Computed values

Q: What does DFT-r2SCAN give for Zr4PdPt3 [Pm, monoclinic]?
A: The volume per atom is 19.1 Å³ per atom.

Q: What does DFT-r2SCAN give for the (131) Sc2TaOs3 surface [Cmmm, orthorhombic]?
A: The work function φ is 4.43 eV.

Q: What does DFT-r2SCAN give for NaS [P-6m2, hexagonal]?
A: The direction-averaged lattice contribution to the thermal conductivity at room temperature is 1.755 W/mK, the lattice contribution to the thermal conductivity normal to the c axis at room temperature is 1.816 W/mK, the lattice thermal conductivity parallel to c (300 K) is 1.635 W/mK and the orientation-averaged phonon thermal conductivity at room temperature for isotopically pure material is 1.756 W/mK.

Task: estimate the DFT-HSE06 result for Li3MgNi3O8 [P1, triclinic].
Answer: calculated minimum direct energy gap 2.15 eV